{"compound": "potassium sodium chromium oxide K₃NaCr₂O₈", "space_group": "C2/c, no. 15", "method": "r2SCAN", "vibrational entropy at 50 K [J/(mol K)]": 43, "vibrational entropy at 100 K [J/(mol K)]": 130, "vibrational entropy at 200 K [J/(mol K)]": 269, "vibrational entropy at 298 K [J/(mol K)]": 370, "vibrational entropy at 600 K [J/(mol K)]": 577, "vibrational entropy at 1000 K [J/(mol K)]": 746}
{"compound": "vanadium rhodium arsenide VRhAs", "space_group": "Pnma, no. 62", "method": "r2SCAN", "vibrational entropy at 50 K [J/(mol K)]": 5.1, "vibrational entropy at 100 K [J/(mol K)]": 23.7, "vibrational entropy at 200 K [J/(mol K)]": 61.2, "vibrational entropy at 298 K [J/(mol K)]": 87.9, "vibrational entropy at 600 K [J/(mol K)]": 138.0, "vibrational entropy at 1000 K [J/(mol K)]": 175.8}
{"compound": "barium silver zinc fluoride BaAg₂ZnF₈", "space_group": "P1̄, no. 2", "method": "r2SCAN", "vibrational entropy at 50 K [J/(mol K)]": 42, "vibrational entropy at 100 K [J/(mol K)]": 121, "vibrational entropy at 200 K [J/(mol K)]": 259, "vibrational entropy at 298 K [J/(mol K)]": 361, "vibrational entropy at 600 K [J/(mol K)]": 557, "vibrational entropy at 1000 K [J/(mol K)]": 707}
{"compound": "Ba₂BiSbO₆", "space_group": "R3̄, no. 148", "method": "r2SCAN", "vibrational entropy at 50 K [J/(mol K)]": 36, "vibrational entropy at 100 K [J/(mol K)]": 100, "vibrational entropy at 200 K [J/(mol K)]": 206, "vibrational entropy at 298 K [J/(mol K)]": 286, "vibrational entropy at 600 K [J/(mol K)]": 445, "vibrational entropy at 1000 K [J/(mol K)]": 569}